Simulation summary

LAK run on Tl3PS4 [Pnma] finished: volume of the unit cell (Z = 4) = 949.8 Å³, volume per atom = 29.68 Å³
PBEsol run on ZrTiSn2 [Pmn21] finished: unit cell volume = 168.2 Å³, number of atoms in the cell = 8
PET-OMat-S (machine-learned potential) run on spinel MgY2S4 finished: unit cell volume (Z = 8) = 1394 Å³
HSE06 run on WPt8 [I4/mmm] finished: unit cell volume = 272.2 Å³, number of formula units Z = 2
PBE run on hexagonal TaN [P63/mmc] finished: unit-cell volume = 42.93 Å³, number of atoms in the cell = 4
PBE run on Tm2Cr4Ru13 [R3m] finished: unit-cell volume (hexagonal axes, Z = 3) = 859.6 Å³
r2SCAN run on orthorhombic LaPd2Si [Pnma] finished: unit cell volume = 307.2 Å³, number of formula units Z = 4
SOGGA11 run on antiperovskite Sr3PbO [Pm-3m] finished: volume of the unit cell (5 atoms) = 150.3 Å³
PET-MAD-S 1.6 (machine-learned potential) run on TiSbSe [Immm] finished: unit cell volume = 256.1 Å³, number of formula units Z = 4
SevenNet-l3i5 (machine-learned potential) run on triclinic Ti5W [P-1] finished: volume of the conventional unit cell (6 atoms) = 101.9 Å³
r2SCAN run on florenskyite (TiFeP) finished: unit cell volume (12 atoms) = 151.0 Å³
HSE06 run on Lu2TiO5 [Ama2] finished: unit cell volume = 447.4 Å³, number of formula units Z = 4
MACE-MPA-0 (machine-learned potential) run on orthorhombic WVGe4 [F222] finished: cell volume = 359.3 Å³, number of atoms in the cell = 24
r2SCAN run on orthorhombic Zr2TiCo3Cu6 [Cmmm] finished: unit cell volume = 621.4 Å³, number of atoms in the cell = 48
SCAN run on cubic Au2As [Fm-3m] finished: cell volume V = 237.7 Å³, number of atoms in the cell = 12
PET-MAD (a learned potential that was trained on r²SCAN), at its own relaxed structure and not DFT's run on orthorhombic YCu2 [Imma] finished: unit cell volume = 210.6 Å³, number of formula units Z = 4
PBE run on monoclinic Li5CuO2(O2)2 [C2/m] finished: cell volume = 213.6 Å³, number of atoms in the cell = 24
rSCAN run on c-BP finished: cell volume (Z = 4) = 92.71 Å³
LDA run on cubic CaZrO3 [Pm-3m] finished: unit cell volume (5 atoms) = 67.06 Å³
r2SCAN run on orthorhombic BaAuGaSe3 [Fdd2] finished: volume of the unit cell (Z = 16) = 2751 Å³, volume per atom = 28.66 Å³
r²SCAN+rVV10 run on hexagonal In2SnO5 [P63/mmc] finished: unit cell volume (Z = 2) = 204.8 Å³
rev-vdW-DF2 run on rhombohedral Sb4Se3 [R-3m] finished: unit-cell volume (hexagonal axes, 21 atoms) = 596.4 Å³
rVV10 run on monoclinic La4SeS3At4 [Cm] finished: unit-cell volume = 897.2 Å³, number of formula units Z = 2, volume per atom = 37.38 Å³
r²SCAN+D3(BJ) run on trigonal Nb2Re2S5Te3 [P3m1] finished: volume of the conventional unit cell (12 atoms) = 248.0 Å³
r2SCAN run on orthorhombic LuTh2SiC [Cmcm] finished: cell volume V (Z = 4) = 452.6 Å³
r2SCAN run on orthorhombic Ca2GdF7 [Immm] finished: volume of the unit cell = 253.0 Å³, number of formula units Z = 2, volume per atom = 12.65 Å³
PET-MAD-S 1.6 (machine-learned potential) run on lonsdaleite (C) finished: unit cell volume = 22.61 Å³, number of atoms in the cell = 4
rev-vdW-DF2 run on orthorhombic SnO [Cmce] finished: unit cell volume (16 atoms) = 287.6 Å³
r²SCAN+U run on orthorhombic BaFe2O4 [Ima2] finished: volume of the conventional unit cell (Z = 4) = 439.6 Å³
r2SCAN run on orthorhombic Sr3Ag8In3 [Immm] finished: volume of the unit cell = 671.4 Å³, number of formula units Z = 2
PBE run on tetragonal Sr2HfNbO6 [P4/mmm] finished: unit cell volume (Z = 1) = 138.5 Å³
r2SCAN run on rhombohedral RaAl2As2O7 [R32] finished: unit cell volume (hexagonal axes) = 607.7 Å³, number of atoms in the cell = 36